DFT results

NaBH4 in P4_2/nmc by revPBE+D3 => unit cell volume (Z = 2) 102.8 Å³
PtGe2 in Pnnm by DFT (r2SCAN) => volume of the unit cell 106.4 Å³, number of formula units Z 2
ordered InAs0.8Sb0.2 in Cm by MACE-MPA-0 (machine-learned potential) => unit cell volume 618.8 Å³, number of atoms in the cell 20
YPb2 in Cmcm by DFT (r2SCAN) => conventional cell volume (Z = 4) 342.1 Å³
beta′-AgZn in Pm-3m by DFT (PBE) => volume of the unit cell (Z = 1) 32.24 Å³
MnHfH6 in R-3m by HISS => unit-cell volume (hexagonal axes) 154.9 Å³, number of atoms in the cell 24
BaSrCuO2Se in I4/mmm by PET-MAD-S 1.6 (machine-learned potential) => unit cell volume 453.7 Å³, number of formula units Z 4
Ti2VC2 in C2/c by DFT (r2SCAN) => unit-cell volume 229.4 Å³, number of formula units Z 4